Ru2Al3 (I4/mmm), -1% uniaxial strain along [100] | PBEsol+DMFT | linear specific heat coefficient γ 3.035 mJ/(mol K²)
Ba4In3Sn (Pmm2) | DFT (r2SCAN) | energy above hull (E_hull) 49 meV/atom | cohesive energy per atom 2.96 eV atom⁻¹ | electronic DOS g(EF) 0.62 per eV per atom | Sommerfeld constant without mass enhancement 11.76 mJ/(mol K²) | mass density 5.09 g/cm^3 | ΔHf (incl. SOC) -0.635 eV atom⁻¹
RuIr2Co (Cm) | PBEsol+DMFT | linear specific heat coefficient γ 20.696 mJ/(mol K²)
YAu2Sn2 (P2_1/m) | DFT (r2SCAN) | energy above hull (E_hull) 113 meV/atom | cohesive energy per atom 4.01 eV atom⁻¹ | electronic DOS g(EF) 0.28 per eV per atom | Sommerfeld constant without mass enhancement 3.35 mJ/(mol K²) | mass density 9.86 g/cm^3 | ΔHf (incl. SOC) -0.527 eV atom⁻¹
Cu2Ag2AuZn2 (C2/m) | DFT (r2SCAN) | energy above hull (E_hull) 62 meV/atom | cohesive energy per atom 2.89 eV atom⁻¹ | electronic DOS g(EF) 0.24 per eV per atom | Sommerfeld constant without mass enhancement 3.92 mJ/(mol K²) | mass density 10.84 g/cm^3 | ΔHf (incl. SOC) -0.053 eV atom⁻¹
Pt2Ni9Ge (P4/mmm) | PBEsol+DMFT | linear specific heat coefficient γ 101.87 mJ/(mol K²)
CuW3 (Immm), lattice fixed to that of TiW3 | PBEsol+DMFT | linear specific heat coefficient γ 6.860 mJ/(mol K²)
ordered Hf0.25Zr1.75O3S (P222_1) | r2SCAN, harmonic | upper-to-lower edge frequency ratio of the lowest phonon band gap (r2SCAN, 1 if no gap) 1 | vibrational zero-point energy at the r²SCAN level 62.9 meV/atom | phonon entropy at 298 K calculated with r2SCAN 117.0 J/(mol K)
FeZn (Pm-3m) | PBEsol+DMFT | linear specific heat coefficient γ 65.66 mJ/(mol K²)
La3CoRu (P2_1/m) | DFT (r2SCAN) | energy above hull (E_hull) 82 meV/atom | cohesive energy per atom 4.70 eV atom⁻¹ | electronic DOS g(EF) 0.65 per eV per atom | Sommerfeld constant without mass enhancement 7.65 mJ/(mol K²) | mass density 7.53 g/cm^3
NaSrCrF6 (P2_1/c) | r2SCAN+U | Cv(50 K) 44.1 J/(mol K) | Cv(100 K) 99.9 J/(mol K) | Cv(200 K) 163.8 J/(mol K) | Cv(298 K) 190.8 J/(mol K) | Cv(600 K) 215.1 J/(mol K) | Cv(1000 K) 220.5 J/(mol K)
RbInSn (P4/nmm) | DFT (r2SCAN) | energy above hull (E_hull) 14 meV/atom | cohesive energy per atom 2.45 eV atom⁻¹ | electronic DOS g(EF) 0.24 per eV per atom | Sommerfeld constant without mass enhancement 1.65 mJ/(mol K²) | mass density 4.89 g/cm^3 | ΔHf (incl. SOC) -0.313 eV atom⁻¹